Simulation summary

Task: estimate the r2SCAN result for scandium digermanide (ScGe2) (Cmcm).
Answer: average volume per atom 18 Å3/atom

Q: What does r²SCAN+U give for the Ni2InSbO6(11-20) surface (R3) (O termination above O and O, from the bulk band edges)?
A: The surface ionization energy is 7.7 eV.

Q: What does r2SCAN give for Lu4Ni13C4 (Cmmm)?
A: The Lu-5d N(E_F) per eV per Lu atom is 0.24, the Lu-4f N(E_F) per eV per Lu atom is 0.002, the Ni-3d N(E_F) per eV per Ni atom is 0.51 and the C-2p N(E_F) per eV per C atom is 0.22.

Q: What does PBEsol give for the CuSi(0 1 5) surface (Immm)?
A: The E_surf is 1.1 J/m^2.